Calculated properties

crystal & space group & case & theory & remark & result \\
\hline
VIr$_3$ (110) (Pm$\bar{3}$m)/CdSe (110) (F$\bar{4}$3m) junction & - & - & r2SCAN+rVV10 & this method failed a lab check: work of separation & work of separation (WoS) 2.08 J/m² \\
Nb$_2$Ir$_3$Co$_3$ & P$\bar{6}$m2, hexagonal & - & DFT (PBEsol) & - & cell volume per atom 13.3 Å^3/atom \\
Ba$_2$DyUO$_6$ & I4/m, tetragonal & - & r2SCAN+U & - & in-plane electron effective mass m*$_{ab}$ 3.6 mₑ; m$_e$*[001] 2.8 mₑ \\
CoCu$_{14}$Ga & Amm2, orthorhombic & - & DFT (r2SCAN) & - & enthalpy of formation 0.01 eV atom⁻¹ \\
Ta2Mo5 & R-3m & (10-11) surface, 11.4 Å film & DFT (r2SCAN) & - & mean NN distance 2.638 angstrom; separation of the film's two opposite outermost atomic planes 10.43 angstrom; minimum atomic pair distance r$_{min}$ 2.527 angstrom \\
NiIrSn$_2$ & P$\bar{3}$m1, trigonal & - & DFT (r2SCAN) & - & Ni 3d contribution to N(E$_F$) in states per eV per Ni atom 0.41; Ir 5d contribution to N(E$_F$) in states per eV per Ir atom 0.44; Sn 5s contribution to N(E$_F$) in states per eV per Sn atom 0.053; Sn 5p contribution to N(E$_F$) in states per eV per Sn atom 0.31 \\
ZnCd3Te4 & Amm2 & - & DFT (PBEsol) & - & cell volume per atom 34.3 Å^3/atom \\
SnTa$_2$S$_2$Se$_4$ & P3m1, trigonal & - & rev-vdW-DF2 & - & enthalpy of formation -0.60 eV atom⁻¹ \\
AgCuRuO4 & Imma & - & hybrid DFT (HSE06) & - & calculated direct gap E$_g$^dir 0.64 eV \\
SrPd2Zn & R-3m & - & DFT (r2SCAN) & - & bulk modulus B 58 GPa \\
Al3NPAs & Imm2 & - & PET-OMat-S (machine-learned potential) & - & Debye temperature (elastic) 526.6 K \\
AgCrF$_6$ & P$\bar{1}$, triclinic & - & r2SCAN+U & - & total magnetic moment per atom 0.12 Bohr magnetons per atom \\
olivine-type Ca$_2$GeS$_4$ & - & - & r2SCAN+rVV10 & - & cell volume per atom 25.0 Å^3/atom \\
SrNa$_6$F$_8$ & R$\bar{3}$, rhombohedral & - & DFT (PBEsol) & - & frequency of the lowest Γ-point optical mode (negative values denote imaginary frequencies) 86.52 cm^-1; average ε$_∞$ 1.957; static refractive index n(0) averaged over directions 1.399; birefringence Δn (n$_e$ − n$_o$) 0.009 \\
scheelite-type silver periodate & - & electron transport & HSE06 + spin-orbit coupling & - & maximum S²σ/τ at 300 K 2.6 ×10¹⁰ W/(m K² s); maximum S²σ/τ at 600 K 7.0 ×10¹⁰ W/(m K² s); maximum S²σ/τ at 900 K 12 ×10¹⁰ W/(m K² s) \\
NiZn2Si & I4/mmm & - & MACE-MPA-0 (machine-learned potential) & without LO-TO splitting & highest Γ-point phonon frequency 245 cm^-1 \\
Li$_3$ScU$_2$Se$_6$ & C2/m, monoclinic & - & hybrid DFT (HSE06) & - & calculated E$_g$ 0.55 eV \\
Na3CeMn2Se6 & C2/m, no. 12 & - & DFT (r2SCAN) & - & principal component of the electric field gradient at the manganese site 0.04 ×10²¹ V/m²; electric field gradient asymmetry η at the manganese nucleus 0.68; absolute value of eQV_zz/h at the manganese nucleus 0.337 MHz; Mn NQR frequency ν$_{NQR}$ (highest line) 0.094 MHz \\
ZrAuIn(10$\bar{1}$0) surface & P$\bar{6}$2m, hexagonal & 6.2 Å thin film & r2SCAN+SOC & - & E$_{vac}$ − E$_F$ 3.98 eV \\
AlB2-type niobium diboride & - & - & DFT (r2SCAN) & - & √⟨u²⟩ per Cartesian component for Nb at 298 K 0.051 angstrom; √⟨u²⟩ per Cartesian component for B at 298 K 0.059 angstrom \\
ordered Sn$_{0.375}$Si$_{0.625}$ & R3m, rhombohedral & 4 GPa & hybrid DFT (HSE06) & - & calculated E$_g$ 0.69 eV \\
CsCl-type uranium monobismuthide & - & - & r2SCAN+rVV10 & - & DOS at E$_F$ 0.40 per eV per atom \\
Sn$_2$PtS$_3$Se$_3$ & P3m1, trigonal & Sb substituting for Sn (site 2 of 2), 1 out of 8 & r2SCAN+D3(BJ) & doubtful: the moment doesn't fit the electron count, so bands are partly filled on this k-mesh & net spin magnetic moment per cell 0.556 Bohr magnetons; largest single-site spin moment (m$_{max}$) 0.085 Bohr magnetons \\
Hg$_4$BeSe$_5$ & I$\bar{4}$, tetragonal & - & r2SCANh & - & calculated direct gap E$_g$^dir 0.60 eV; calculated E$_g$^SOC 0.49 eV; ρ$_{calc}$ 7.65 g/cm3; E$_{hull}$ (compound itself excluded from the hull) 20 meV/atom \\